HfRh5Zn4 in P4/mmm was studied in r2SCAN, where its reflectance at 450 nm equals 46 %, its reflectance at 550 nm equals 50 %, its reflectance at 633 nm equals 51 % and its reflectance at 650 nm equals 51 %.
Within r2SCAN, In2RuY3 in Cmmm is found to have a reflectance at 450 nm of 52 %, a reflectance at 550 nm of 49 %, a reflectance at 633 nm of 50 % and a reflectance at 650 nm of 50 %.